Task: estimate the GGA-PBEsol result for Sr2PtZn in Amm2.
Answer: unit-cell volume (8 atoms) 220.9 Å³

Task: estimate the r²SCAN result for HfW in Cmmm.
Answer: unit-cell volume (4 atoms) 72.68 Å³

Task: estimate the r²SCAN result for BaN₂Se₂Zr₂ in Immm.
Answer: unit-cell volume (14 atoms) 298.8 Å³

Task: estimate the GGA-PBE result for NiPd₃Sn₄Zr₄ in P4̄3m.
Answer: unit-cell volume 254.1 Å³ and number of formula units Z 1

Task: estimate the r²SCAN+rVV10 result for CoPo2 in P-3m1.
Answer: unit-cell volume 75.42 Å³, number of atoms in the cell 3 and volume per atom 25.14 Å³

Task: estimate the r²SCAN result for NaCuSn₂F₁₀·2H₂O in P1.
Answer: unit-cell volume 245.4 Å³, number of atoms in the cell 20 and volume per atom 12.27 Å³

Q: What does GGA-PBE give for Ba₂CsNb₃O₁₀ in P4/mmm?
A: The unit-cell volume is 256.0 Å³ and the number of atoms in the cell is 16.

Task: estimate the DFT-LDA result for In5NAs4 in R3m.
Answer: unit-cell volume (hexagonal axes) 749.7 Å³, number of formula units Z 3 and volume per atom 24.99 Å³

Task: estimate the WC result for Ge₄Sr in I4/mmm.
Answer: unit-cell volume 228.0 Å³ and number of atoms in the cell 10

Task: estimate the GGA-PBEsol result for Cs2PdSb2 in Cmcm.
Answer: unit-cell volume 757.0 Å³ and number of atoms in the cell 20

Q: What does r²SCAN give for LuO₃Y in C2/m?
A: The unit-cell volume (Z = 4) is 262.2 Å³ and the volume per atom is 13.11 Å³.

Q: What does GGA-PBE give for CuNbRe2S4 in P-1?
A: The unit-cell volume is 280.0 Å³, the number of atoms in the cell is 16 and the volume per atom is 17.50 Å³.

Q: What does r²SCAN+rVV10 give for Al₁₀O₁₆Zn in R3m?
A: The unit-cell volume (hexagonal axes) is 747.6 Å³ and the number of atoms in the cell is 81.

Q: What does r²SCAN0 give for cubic BaF₂?
A: The unit-cell volume (12 atoms) is 235.4 Å³.

Q: What does DFT-LDA give for ZrNb3C4 in R-3m?
A: The unit-cell volume (hexagonal axes) is 269.0 Å³, the number of formula units Z is 3 and the volume per atom is 11.21 Å³.

Task: estimate the GGA-PBEsol result for YPb2VO6 in Amm2.
Answer: unit-cell volume (20 atoms) 305.0 Å³

Q: What does r²SCANh give for NaMg7Zn15GaN16 in P3m1?
A: The unit-cell volume is 437.6 Å³ and the number of atoms in the cell is 40.

Q: What does r²SCAN+rVV10 give for PbLaInCl6 in P-31c?
A: The unit-cell volume is 604.6 Å³ and the number of formula units Z is 2.

Q: What does r²SCANh give for Mg2CdZn2S5 in I-4m2?
A: The unit-cell volume is 437.0 Å³, the number of atoms in the cell is 20 and the volume per atom is 21.85 Å³.

Q: What does r²SCAN give for KAl2VO6 in C2/c?
A: The unit-cell volume is 543.2 Å³ and the number of atoms in the cell is 40.

Q: What does MACE-MPA-0 (machine-learned potential) give for CoTi₄Zr in P4/mmm?
A: The unit-cell volume (6 atoms) is 100.8 Å³.

Q: What does SCAN give for GeSiY₂Zr₂ in P4mm?
A: The unit-cell volume is 137.0 Å³ and the number of formula units Z is 1.

Q: What does PET-OMat-S (machine-learned potential) give for spinel GeNi₂O₄?
A: The unit-cell volume is 575.0 Å³ and the number of formula units Z is 8.

Task: estimate the GGA-PBE result for Ge₂Sn in C2/m.
Answer: unit-cell volume 334.4 Å³ and number of formula units Z 4